When rhombohedral AlCoSi6 (R-3) is calculated with DFT-r2SCAN, the volume of the conventional unit cell (hexagonal axes, 24 atoms) is 361.0 Å³ and the volume per atom is 15.04 Å³.
We ran DFT (LDA) on 1T-tantalum disulphide (P-3m1) and found that its unit cell volume is 53.95 Å³ and its number of formula units Z is 1.
When tetragonal CrTa2 (I4/mmm) is calculated with HSEsol+SOC, the cell volume V (6 atoms) is 92.78 Å³.
When orthorhombic La2AsBi (Imma) is calculated with PET-OMAD-S (machine-learned potential), the unit cell volume is 1035 Å³ and the number of formula units Z is 8.
We ran Stillinger-Weber (force field) on trigonal ordered HgS0.25Se0.75 (P3m1) and found that its volume of the conventional unit cell (8 atoms) is 218.7 Å³.
We ran DFT (LDA) on tetragonal CuZrHf2 (P4/mmm) and found that its unit-cell volume (4 atoms) is 73.77 Å³ and its volume per atom is 18.44 Å³.
We ran PET-OMat-S (machine-learned potential) on orthorhombic NiVGe (Pnma) and found that its conventional cell volume is 157.6 Å³ and its number of formula units Z is 4.
When orthorhombic Ga2BP3 (Cmc2_1) is calculated with DFT-r2SCAN, the cell volume is 406.8 Å³, the number of atoms in the cell is 24 and the volume per atom is 16.95 Å³.
When orthorhombic Ru6WTa5 (Immm) is calculated with SevenNet-l3i5 (machine-learned potential), the volume of the conventional unit cell is 386.0 Å³, the number of formula units Z is 2 and the volume per atom is 16.09 Å³.
When GaB3P4 (Cm) is calculated with GFN1-xTB (tight binding), the unit cell volume is 232.1 Å³ and the number of atoms in the cell is 16.
We ran PET-OMat-S (machine-learned potential) on rhombohedral ReAg3Sc3Se8 (R-3m) and found that its volume of the unit cell (hexagonal axes, Z = 3) is 1046 Å³.
When Li2Ga2O(BO3)2 (C2) is calculated with DFT-HSE06, the unit cell volume is 315.4 Å³ and the number of formula units Z is 2.
We ran DFT-r2SCAN on CdZnGe2Sb4 (I-4) and found that its cell volume is 480.2 Å³ and its number of formula units Z is 2.
When orthorhombic Ni3VP3 (Pnma) is calculated with r2SCAN+rVV10, the cell volume is 342.2 Å³ and the number of formula units Z is 4.
We ran SevenNet-0 (machine-learned potential) on tetragonal TlLuTe2 (I4/mcm) and found that its unit cell volume is 579.5 Å³ and its number of formula units Z is 4.
We ran DFT-PBEsol on trigonal NbTiCrN3 (P3m1) (remark: doubtful) and found that its unit cell volume (12 atoms) is 112.5 Å³.
When rhombohedral MgPb4S5 (R-3m) is calculated with HISS, the unit cell volume (hexagonal axes) is 736.0 Å³, the number of formula units Z is 3 and the volume per atom is 24.53 Å³.
We ran DFT-r2SCAN on LaAl7 (Fm-3m) and found that its volume of the conventional unit cell is 615.4 Å³ and its number of atoms in the cell is 32.
We ran BLYP+U on tetragonal Ru2YP2 (I4/mmm) and found that its volume of the conventional unit cell (Z = 2) is 166.7 Å³ and its volume per atom is 16.67 Å³.
We ran DFT-PBEsol on stolzite (lead(II) tungstate) and found that its cell volume is 355.5 Å³ and its number of atoms in the cell is 24.
We ran PET-MAD-S 1.6 (machine-learned potential) on rhombohedral Zn4CdS3Se2 (R3m) and found that its volume of the unit cell (hexagonal axes) is 658.7 Å³ and its number of atoms in the cell is 30.
When hexagonal ScInAsI (P-6m2) is calculated with rev-vdW-DF2, the unit cell volume is 258.4 Å³ and the number of formula units Z is 2.
We ran r2SCAN+rVV10 on tetragonal Ga4AgP3Se2 (P-4m2) and found that its cell volume (Z = 8) is 1741 Å³ and its volume per atom is 21.76 Å³.
We ran DFT-r2SCAN on BaCu2O2 (C222) and found that its unit cell volume is 196.0 Å³, its number of atoms in the cell is 10 and its volume per atom is 19.60 Å³.
We ran DFT-r2SCAN on La2FeRhSi2 (P-4m2) and found that its unit cell volume (Z = 1) is 126.1 Å³.
We ran DFT-r2SCAN on rhombohedral VCuO3 (R3c) and found that its cell volume V (hexagonal axes) is 297.0 Å³ and its number of atoms in the cell is 30.
We ran DFT-r2SCAN on β-brass (ZnCu) and found that its unit cell volume (2 atoms) is 25.09 Å³ and its volume per atom is 12.55 Å³.
We ran DFT-PBE on cubic elemental iodine (Fm-3m) and found that its cell volume V is 139.8 Å³, its number of atoms in the cell is 4 and its volume per atom is 34.96 Å³.
We ran MACE-MPA-0+D3(BJ) (machine-learned potential) on trigonal AlGa2Sb3 (P3m1) and found that its cell volume (6 atoms) is 172.6 Å³ and its volume per atom is 28.77 Å³.
When monoclinic Tl2Co3O8 (C2/m) is calculated with DFT-PBEsol, the conventional cell volume is 286.6 Å³ and the number of formula units Z is 2.
We ran DFT-r2SCAN on hexagonal SnCuMg14 (P-6m2) and found that its conventional cell volume (Z = 1) is 344.2 Å³.
We ran DFT-PBE on Mg3Zn2O5 (I4/mmm) and found that its unit-cell volume (20 atoms) is 196.6 Å³.